Computed values

With SevenNet-0 (machine-learned potential), we obtain for Nb3Te4 (P63/m, hexagonal) a unit cell volume (Z = 2) of 370.5 Å³.